First-principles data

A15 trivanadium silicide; rVV10; magnetic moment per formula unit: 0.00 μB
ZrSi2N4 (No. 55); DFT-r2SCAN; magnetic moment per formula unit: 0.00 μB
V2Te3 (No. 148); LAK (remark: another spin order may be lower); magnetic moment per formula unit: 4.09 μB
CsCl-type neptunium monoarsenide; DFT-PBEsol; magnetic moment per formula unit: 3.87 μB
Ti3Po2O10 (No. 60); DFT-HSE06; magnetic moment per formula unit: 0.00 μB
ScMoO4 (C2/m); DFT-r2SCAN; magnetic moment per formula unit: 0.00 μB
SrNi7Al8 (R-3m); DFT-r2SCAN; magnetic moment per formula unit: 0.00 μB
ZrCrP (No. 62); DFT-PBEsol; magnetic moment per formula unit: 0.00 μB
Ra2Eu(BO3)2 (No. 12); DFT-r2SCAN; magnetic moment per formula unit: 7.00 μB
MnFe2Pt2Ni (No. 123); revTPSS (remark: not the ground state); magnetic moment per formula unit: 11.14 μB
BaSr3Ti2O8 (No. 38); DFT-HSE06; magnetic moment per formula unit: 0.00 μB
Y2CF (No. 10); DFT-r2SCAN; magnetic moment per formula unit: 0.00 μB
Sr2InReO6 (No. 14); DFT-HSE06; magnetic moment per formula unit: 2.0 μB
TiWCN (No. 38); DFT-r2SCAN (remark: another spin order may be lower); magnetic moment per formula unit: 0.81 μB
In2Te3 (diindium tritelluride) (No. 164); optB86b-vdW; magnetic moment per formula unit: 0.00 μB
Li3LaCrN3 (No. 148); DFT-r2SCAN; magnetic moment per formula unit: 0.00 μB
Co2TeO6 (No. 136); DFT-r2SCAN; magnetic moment per formula unit: 0.00 μB
V6PdBe (Pm-3); DFT-r2SCAN; magnetic moment per formula unit: 0.00 μB
TiCo3 (No. 166); PBEsol+SOC; magnetic moment per formula unit: 2.62 μB
Sr2OsBiO6 (R-3); DFT-PBEsol (remark: another spin order may be lower); magnetic moment per formula unit: 2.95 μB
Y3Ru3Ga (No. 63); DFT-r2SCAN; magnetic moment per formula unit: 0.00 μB
FeTa3N6 (No. 206); DFT-r2SCAN; magnetic moment per formula unit: 0.00 μB
TlBiO2 (I-4); r2SCAN+rVV10; magnetic moment per formula unit: 0.00 μB
PbMgCdO4 (No. 74); DFT-r2SCAN; magnetic moment per formula unit: 0.00 μB